DFT results

crystal, space group, theory, remark, result
monoclinic Ba2Ga2O5, C2/m, r²SCAN, -, unit cell volume 270.1 Å³; number of atoms in the cell 18
monoclinic K2VO(SO4)2, Cc, r²SCAN+U+rVV10, -, unit cell volume (56 atoms) 776.7 Å³; volume per atom 13.87 Å³
CaMgFeGa2, P4/mmm, GGA-PBEsol, not the ground state; doubtful, unit cell volume 98.37 Å³; number of formula units Z 1
tetragonal CaTiO3, I4/mcm, RPBE, -, unit cell volume (Z = 4) 235.5 Å³; volume per atom 11.78 Å³
NiSeO4, Cmcm, r²SCAN, not the ground state, unit cell volume (Z = 4) 278.0 Å³
HgI2, Cmc21, vdW-DF3-opt2, -, unit cell volume (Z = 4) 463.2 Å³
tetragonal Sr2Ca2As2S, I4/mmm, r²SCAN-L, -, unit cell volume 418.2 Å³; number of atoms in the cell 14
monoclinic manganese(II) molybdate, P2/c, LDA, not the ground state, unit cell volume (12 atoms) 114.2 Å³
hexagonal In3AuAl3Ge2, P-62m, MS-PBEl, -, unit cell volume 179.5 Å³; number of atoms in the cell 9
orthorhombic BiInS3, Ama2, r²SCAN+rVV10, -, unit cell volume 503.0 Å³; number of atoms in the cell 20
tetragonal calcium nickel nitride, P42/mmc, r²SCAN, -, unit cell volume (Z = 2) 87.54 Å³; volume per atom 14.59 Å³
monoclinic Y2ScInN4, C2, GGA-PBEsol, -, unit cell volume 420.2 Å³; number of atoms in the cell 32; volume per atom 13.13 Å³
triclinic germanium(IV) oxide, P1, rigid-ion Morse (force field), -, unit cell volume (Z = 4) 268.4 Å³
tetragonal Ba2MgIn4Sn3, P-4m2, r²SCAN, -, unit cell volume (Z = 1) 311.7 Å³
MoMn2Si, C2/m, r²SCAN, -, unit cell volume 94.90 Å³; number of formula units Z 2
trigonal RhPd, P-3m1, rSCAN, -, unit cell volume 57.91 Å³; number of atoms in the cell 4; volume per atom 14.48 Å³